DFT results

CaSn2S5 (space group P-1, no. 2); vdW-DF (remark: doubtful: it includes the strain energy of another functional's geometry); formation energy from the elements: -0.84 eV/atom
Sr3Ni4In4 (space group I-43m, no. 217); DFT (r2SCAN); magnitude of the Ni quadrupole coupling constant: 1.63 MHz; highest Ni NQR frequency: 0.813 MHz; main component Vzz of the EFG tensor at In: -16.8 ×10²¹ V/m²; EFG asymmetry parameter η at the In site: 0.00; magnitude of the In quadrupole coupling constant: 314 MHz; highest In NQR frequency: 52.3 MHz
C19H38O7 (space group P1); r2SCAN+rVV10; H–O nearest-neighbor distance: 0.97 Å; C–H nearest-neighbor distance: 1.08 Å; C–O nearest-neighbor distance: 1.42 Å; nearest-neighbour spacing d(C–C): 1.51 Å
Ge2Sb2Se5 (space group P-3m1), at 300 K; r2SCAN+rVV10; κL along a: 2.1 W/m·K; κL,b: 2.1 W/m·K
ScRh3B4 (space group P6_3/m, no. 176); DFT (r2SCAN); free-carrier plasma energy without interband screening: 1.89 eV; minimum Drude plasma frequency over polarization directions: 1.43 eV; first (lowest) plasmon energy: 11.28 eV; solar-weighted absorptance of an optically thick sample: 48 %; VLT (10 nm film): 19 %; width of the photon-energy range with hyperbolic dispersion: 0.00 eV
Ba3In2O5F2 (space group I4/mmm), electrons; r2SCAN + SOC; 900 K Seebeck coefficient when doped to 1e+18 carriers per cubic centimeter: -526 uV/K; 900 K Seebeck coefficient when doped to 1e+19 carriers per cubic centimeter: -330 uV/K; 900 K Seebeck coefficient when doped to 1e+20 carriers per cubic centimeter: -145 uV/K
TiTaN (space group P4/mmm, no. 123); DFT (r2SCAN); (ρλ)_ab: 14.71 10⁻¹⁶ Ω m²; ρ0λ along c: 15.44 10⁻¹⁶ Ω m²
ZnWN2 (space group P6_3/mmc, no. 194); DFT (r2SCAN); cohesion energy calculated with SO coupling: 5.06 eV/atom
LiSrTa2O6(OH) (space group Ama2, no. 40); r2SCAN + SOC; spin splitting of the valence band: 0.00 meV; conduction band spin-splitting energy: 0.00 meV
PtCrGeO6 (space group P4_2nm, no. 102); DFT (r2SCAN); average QTAIM atomic volume of Pt: 11.9 Å³; average QTAIM atomic volume of Cr: 6.9 Å³; average QTAIM atomic volume of Ge: 6.1 Å³; average QTAIM atomic volume of O: 10.7 Å³
In5Bi3S3 (space group Pmm2, no. 25); AK13 (remark: doubtful); n at 589 nm: 3.425
α-bismuth tetratitanate; DFT (r2SCAN); density ρ: 6.24 g/cc; energy relative to competing phases: -5 meV atom⁻¹; atomisation energy per atom: 5.96 eV/atom; vs measured: density = 6.1 g/cm³ (single crystal, pycnometric)
BaTe4O9 (space group C2/c, no. 15), N_O, site 8f at 0.01 0.5 0.06, in the growth that favours it most; r2SCAN with HSE06 band edges (remark: further charges may be stable); formation energy ΔEf with the Fermi level at the center of the bandgap: 2.59 eV
AlN (space group P42/mnm), Si on N's site, in the growth that favours it most; r2SCAN with HSE06 band edges (remark: further charges may be stable); E_f(q = +3, EF = E_VBM): -0.87 eV; E_f(q = +2, EF = E_VBM): 2.08 eV; E_f(q = +1, EF = E_VBM): 3.72 eV; E_f(q = 0, EF = E_VBM): 5.89 eV; E_f(q = -1, EF = E_VBM): 9.02 eV
C7H12N2O2 (space group P-1); r2SCAN+rVV10; occupation n_2p per C atom: 2.7; DOS-weighted average of E − E_VBM over occupied C 2p states: -4.75 eV; occupation n_1s per H atom: 0.7; DOS-weighted average of E − E_VBM over occupied H 1s states: -4.90 eV; occupation n_2p per O atom: 4.7; DOS-weighted average of E − E_VBM over occupied O 2p states: -2.65 eV
BiSbTe3 (space group Pmn21), sheet, 2 layers; PET-MAD-S 1.6+D3(BJ) (machine-learned potential); cleavage energy Ecl: 0.39 J/m^2
CoNi3 (space group Pmm2); DFT (r2SCAN); Co-3d N(EF) per eV per Co atom: 1.09; Ni-3d N(EF) per eV per Ni atom: 1.27
PbCl6F2 (space group P-1, no. 2); r2SCAN+rVV10; m*_DOS (electrons): 2.1 m_0; electron effective density of states (Nc) at 300 K: 7.8e+19 cm⁻³; E_CB2 − E_CB1: 2.18 eV; effective mass (holes): 1.6 m_0; mdh*: 5.5 m_0; effective valence band density of states (300 K): 3.2e+20 cm⁻³
TiIrP (space group P2_1/m, no. 11); DFT (r2SCAN); interband ε2 at 3 eV: 17; interband ε2 at 5 eV: 9.8
zirconium silicate (space group I4_1/amd, no. 141); DFT (r2SCAN); frequency of the highest polar LO mode: 1100 cm⁻¹
amorphous silicon zinc lanthanum oxide (Si0.58Zn0.27La0.15O1.655); r2SCAN+rVV10 (remark: a learned potential made the glass; this method failed its lab check; its conductivities tend to be low); AF thermal conductivity at 100 K: 0.363 W/m·K; AF thermal conductivity at 150 K: 0.471 W/m·K; AF thermal conductivity at 200 K: 0.544 W/m·K; AF thermal conductivity at 250 K: 0.597 W/m·K; AF thermal conductivity at 400 K: 0.693 W/m·K; AF thermal conductivity at 500 K: 0.729 W/m·K
Ti2Si (space group I4/mcm), Zn substituting for Si, 1 in 8; DFT (r2SCAN); a-axis length: 6.154 Å; lattice parameter c: 4.922 Å; mean dopant-site bond length (CN = 10): 2.624 Å; change in average atomic volume: 0.713 %
Zr3NiN (space group Cmcm); DFT (r2SCAN); ωp: 3.30 eV; root-mean-square Fermi velocity: 3.82 ×10⁵ m/s; ρ0λ product: 17.7 ×10⁻¹⁶ Ω m²; ωp,min: 2.76 eV; ωp,max: 3.66 eV; ρλ product along the best axis: 14.8 ×10⁻¹⁶ Ω m²
Mg5In3 (space group Fmmm, no. 69); DFT (r2SCAN); width of the photon-energy range with hyperbolic dispersion: 0.00 eV; absorptive part ε2 of the interband dielectric function averaged from 800 to 2500 nm: 52
CrMnFe2 (space group P4mm, no. 99); DFT (r2SCAN); density of states at the Fermi level: 0.61 per eV per atom
RaVS3 (space group Cmc2_1, no. 36), (111)-oriented surface; DFT (r2SCAN) (remark: may be polar); surface formation energy: 0.43 J/m^2
C8H4FNO2 (space group P2_1/c, no. 14); r2SCAN+rVV10; distance to the convex hull: 299 meV atom⁻¹; atomisation energy per atom: 5.47 eV/atom; density ρ: 1.69 g/cc
KGe3TaO9 (space group P-6c2, no. 188); DFT (r2SCAN); largest longitudinal component of the piezoelectric stress tensor in any direction: 0.06 C/m²; longitudinal d_max: 0.7 pC/N; maximum shear piezoelectric coefficient d: 1.4 pC/N; magnitude of the hydrostatic piezoelectric strain constant: 0.0 pC/N; maximum longitudinal piezoelectric voltage coefficient g33*: 9.0 mV m/N; maximum thickness-mode electromechanical coupling coefficient k_t²: 0.0 %
BaLuCuS2Se (space group Cmcm, no. 63); vdW-DF2 (remark: doubtful: it includes the strain energy of another functional's geometry); formation energy from the elements: -1.72 eV/atom
CaAuAs (space group P-6m2, no. 187), +3% uniaxial strain along [1-100]; DFT (r2SCAN); mean ε_trans: -0.970 %
LaYAg2 (space group Amm2, no. 38); SevenNet-0 (machine-learned potential); softest optical mode frequency at q = 0 (negative if unstable): 49.91 cm⁻¹
Be2Am2SiO7 (space group P-42_1m, no. 113); DFT (r2SCAN); distance to the convex hull: 4 meV atom⁻¹; atomisation energy per atom: 6.20 eV/atom; density ρ: 7.91 g/cc; formation energy E_f calculated with spin–orbit coupling (SOC): -3.167 eV/atom